When Tb on Zn's site in Zn2Si2SbAs3 (space group C2) (in the growth that favours it most) is calculated with r2SCAN with HSE06 band edges, the formation energy (charge +1, Fermi level at VBM) is 1.75 eV, the formation energy (charge 0, Fermi level at VBM) is 2.91 eV, the formation energy (charge -1, Fermi level at VBM) is 4.25 eV, the formation energy (charge -2, Fermi level at VBM) is 6.17 eV and the formation energy (charge -3, Fermi level at VBM) is 7.82 eV. When the Ga self-interstitial (Ga<sub>i</sub>) in defect chalcopyrite ZnGa<sub>2</sub>S<sub>4</sub> (growth conditions giving the lowest defect formation energy) is calculated with r2SCAN with HSE06 band edges, the formation energy (charge +1, Fermi level at VBM) is 0.60 eV, the formation energy (charge 0, Fermi level at VBM) is 3.68 eV and the formation energy (charge -1, Fermi level at VBM) is 6.93 eV. We ran r2SCAN with HSE06 band edges on interstitial Ge in diamond-cubic Ge (space group Fd-3m) (in the growth that favours it most) and found that its formation energy (charge +2, Fermi level at VBM) is 3.34 eV, its formation energy (charge +1, Fermi level at VBM) is 3.87 eV, its formation energy (charge 0, Fermi level at VBM) is 3.84 eV, its formation energy (charge -1, Fermi level at VBM) is 4.72 eV and its formation energy (charge -2, Fermi level at VBM) is 6.21 eV. We ran r2SCAN with HSE06 band edges on O vacancy in Ba6SnNb4O18 (space group R-3m) (site 18h at 0.16 0.84 0.53, in the growth that favours it most) (remark: further charges may be stable) and found that its formation energy (charge +2, Fermi level at VBM) is -4.98 eV, its formation energy (charge +1, Fermi level at VBM) is -1.43 eV and its formation energy (charge 0, Fermi level at VBM) is 2.60 eV. We ran r2SCAN+rVV10 with HSE06 band edges on a substitutional O impurity at the Te site (O<sub>Te</sub>) in rocksalt PbTe (growth conditions giving the lowest defect formation energy) and found that its formation energy (charge +2, Fermi level at VBM) is 1.80 eV, its formation energy (charge 0, Fermi level at VBM) is 0.98 eV, its formation energy (charge -1, Fermi level at VBM) is 2.22 eV and its formation energy (charge -2, Fermi level at VBM) is 3.02 eV. When a substitutional Cl impurity at the S site (Cl<sub>S</sub>) in 1T-HfS<sub>2</sub> (growth conditions giving the lowest defect formation energy) is calculated with r2SCAN+rVV10 with HSE06 band edges (remark: further charges may be stable), the formation energy (charge +1, Fermi level at VBM) is -1.40 eV and the formation energy (charge 0, Fermi level at VBM) is 0.44 eV. We ran r2SCAN with HSE06 band edges on a substitutional Al impurity at the Zn site (Al<sub>Zn</sub>) in ordered ZnSe<sub>0.5</sub>S<sub>0.5</sub> (space group P-4m2) (growth conditions giving the lowest defect formation energy) and found that its formation energy (charge +1, Fermi level at VBM) is -1.57 eV, its formation energy (charge 0, Fermi level at VBM) is 1.15 eV and its formation energy (charge -1, Fermi level at VBM) is 4.46 eV. We ran r2SCAN with HSE06 band edges on Mg vacancy in MgZrN2 (space group I41/amd) (in the growth that favours it most) and found that its formation energy (charge +4, Fermi level at VBM) is 2.54 eV, its formation energy (charge +3, Fermi level at VBM) is 3.37 eV, its formation energy (charge +2, Fermi level at VBM) is 4.32 eV and its formation energy (charge -2, Fermi level at VBM) is 5.37 eV.